{"formula": "hexagonal BN(0001) covered by FeBO3(0001)", "xc": "r2SCAN+rVV10 with HSE06 band edges", "band offset VBM(film) − VBM(substrate) [eV]": -2.10, "band offset CBM(film) − CBM(substrate) [eV]": -3.88}
{"formula": "Pa-3 RuSe2(100) on Pnma MoO3(100)", "xc": "r2SCAN+rVV10 with HSE06 band edges", "band offset VBM(film) − VBM(substrate) [eV]": 2.00, "band offset CBM(film) − CBM(substrate) [eV]": 0.03}
{"formula": "MgGeP2(101) covered by CuGaSe2(101), coincidence cell 2", "xc": "r2SCAN+rVV10", "remark": "this method missed its lab check", "band offset VBM(film) − VBM(substrate) [eV]": 0.22, "band offset CBM(film) − CBM(substrate) [eV]": -0.89}
{"formula": "SiO2(001) [P41212] covered by zinc-blende BN(100)", "xc": "r2SCAN+rVV10 with HSE06 band edges", "band offset VBM(film) − VBM(substrate) [eV]": 3.19, "band offset CBM(film) − CBM(substrate) [eV]": 1.43}
{"formula": "YSF(0001) covered by Zn3P2(101)", "xc": "r2SCAN+rVV10 with HSE06 band edges", "band offset VBM(film) − VBM(substrate) [eV]": 2.13, "band offset CBM(film) − CBM(substrate) [eV]": -0.236}
{"formula": "P-4m2 InGaP2(001) [zincblende (100)] on F-43m ZnSe(100), fit 2", "xc": "HSE", "remark": "not checked against measurements", "band offset VBM(film) − VBM(substrate) [eV]": 0.14, "band offset CBM(film) − CBM(substrate) [eV]": -0.41}
{"formula": "R-3m CuCrO2(1-102) on I-4 ZnGa2Te4(100)", "xc": "r2SCAN+rVV10 with HSE06 band edges", "band offset VBM(film) − VBM(substrate) [eV]": 0.11, "band offset CBM(film) − CBM(substrate) [eV]": 1.83}
{"formula": "tetragonal GeO2(100) covered by As2Te3(001)", "xc": "r2SCAN+rVV10 with HSE06 band edges", "band offset VBM(film) − VBM(substrate) [eV]": 3.95, "band offset CBM(film) − CBM(substrate) [eV]": 0.87}
{"formula": "ZnO(10-10) covered by YCuO2(11-20)", "xc": "r2SCAN+rVV10 with HSE06 band edges", "band offset VBM(film) − VBM(substrate) [eV]": 1.19, "band offset CBM(film) − CBM(substrate) [eV]": 2.59}